{"formula": "(010) MoSi₂ surface", "sg": "Pnma, orthorhombic", "case": "slab: large", "xc": "r2SCAN meta-GGA", "adsorption energy of H2O by r2SCAN [eV]": -0.73, "adsorption energy of NH3 by r2SCAN [eV]": -1.11, "adsorption energy of H2O less that of NH3 by r2SCAN [eV]": 0.39}
{"formula": "β-NiZn", "sg": "Pm-3m", "case": "(110) surface", "xc": "r2SCAN meta-GGA", "adsorption energy of H2O by r2SCAN [eV]": -0.31, "adsorption energy of NH3 by r2SCAN [eV]": -0.72, "adsorption energy of H2O less that of NH3 by r2SCAN [eV]": 0.41}